Formula  Theory  Remark  Result
cubic GeTe (110)/cubic TiCoSb (110) interface  r2SCAN+rVV10  -  work of separation 2.07 J/m^2; minimum atom–atom distance between film and substrate 2.48 Å; interfacial dipole shift 0.48 eV
orthorhombic BaB2Se6 (001)/half-Heusler DyNiSb (110) interface  r2SCAN+rVV10  -  work of separation 1.18 J/m^2; minimum atom–atom distance between film and substrate 2.39 Å; interfacial dipole shift 0.878 eV
hexagonal Ru (0001)/tetragonal FePt (101) interface  r2SCAN+rVV10  -  work of separation 4.90 J/m^2; minimum atom–atom distance between film and substrate 2.65 Å; Φ(Ru) − Φ(FePt) 0.342 eV
cubic ZnGa2O4 (100)/rock-salt MgO (100) interface  r2SCAN+rVV10  -  work of separation 1.19 J/m^2; minimum atom–atom distance between film and substrate 1.92 Å; interfacial dipole shift 1.50 eV
hexagonal Nd (0001)/cubic RbBr (100) interface  r2SCAN+rVV10  this method failed a lab check: work of separation  work of separation 0.37 J/m^2
Ti-terminated Ti2AlC (0001) (211 MAX structure) covered by CoAl (110)  r2SCAN+rVV10  -  work of separation 4.74 J/m^2; work of adhesion (capped at twice the metal surface energy) 4.74 J/m^2; θ_c 39 °; interfacial distance 2.28 Å
monoclinic Bi2In4S9 (001)/orthorhombic GeSe (001) interface  r2SCAN+rVV10  -  work of separation 0.36 J/m^2; minimum atom–atom distance between film and substrate 3.10 Å; interfacial dipole shift -0.39 eV
NaF (001) (rock salt structure) covered by Pd (001)  r2SCAN+rVV10  this method failed a lab check: a work of adhesion's change between two substrates  work of separation 0.48 J/m^2; work of adhesion (capped at twice the metal surface energy) 0.48 J/m^2; θ_c 140 °
fcc Ag (111)/pyrite-type PdAs2 (111) interface, coincidence cell 2  r2SCAN+rVV10  -  work of separation 1.87 J/m^2; minimum atom–atom distance between film and substrate 2.67 Å; Φ(Ag) − Φ(PdAs2) 0.0200 eV
Li-terminated LiAlO2 (101) (γ-LiAlO2 structure) covered by Al (001)  r2SCAN+rVV10  this method failed a lab check: a work of adhesion's change between two substrates  work of separation 0.780 J/m^2; work of adhesion (capped at twice the metal surface energy) 0.778 J/m^2; θ_c 110 °
P4/mmm TiAl(101) on Pc Ag2ZnSiS4(010)  r2SCAN+rVV10  this method failed a lab check: work of separation  work of separation 1.50 J/m^2
I4/mcm CuAl2(110) on R-3m Sb2Te3(0001)  r2SCAN+rVV10  this method failed a lab check: work of separation  work of separation 0.57 J/m^2